Simulation summary

In2Al2PSbAs2 (Pm, monoclinic) by mBEEF -> volume 26 Å³/atom
Fe6GaAl5 (Cmmm) by DFT (r2SCAN) -> maximum on-site magnetic moment 2.49 Bohr magnetons, saturation magnetic polarisation Js 0.00 T, absolute value of the spin polarization at EF 0.00 %, energy change from FM to the most stable non-FM ordering -121 meV per magnetic atom
VRuPtAu (Pmmm, orthorhombic), +1.5% biaxial strain in the (100) plane by r²SCAN+D3(BJ)-ATM (remark: doubtful) -> net magnetization 0.1 μ_B/atom
CaAg4Au4 (I4/mmm, tetragonal) by DFT (r2SCAN) -> Im ε_inter at ħω = 3 eV 3.9, Im ε_inter at ħω = 5 eV 5.3
Sc3GeSe2 (Immm, orthorhombic) by DFT (r2SCAN) -> √⟨u_a²⟩ of Se at 298 K 0.079 angstrom, rms displacement of Se along the b axis at 298 K 0.075 angstrom, u_rms,∥c(Se, 298 K) 0.078 angstrom
Mg2ZnAl (Pmmm, orthorhombic) by DFT (r2SCAN) -> 3d orbital population per Zn atom (occupied states) 10, occupied Zn 3d band centre relative to EF -7.56 eV, 3p orbital population per Al atom (occupied states) 3.2, occupied Al 3p band centre relative to EF -3.08 eV
LiCu3TiTe4 (P-43m), +1.5% biaxial strain in the (111) plane by hybrid DFT (HSE06) -> calculated direct band gap 2.094 eV, strain energy 2.047 meV/atom, mean in-plane normal stress in the tension-positive convention 0.854 GPa
GeSi5 (P3m1, trigonal), +2.4% uniaxial strain along [11-20], other dimensions held by GFN1-xTB (tight binding) -> strain energy 5.556 meV/atom, uniaxial stress (tension positive) 3.220 GPa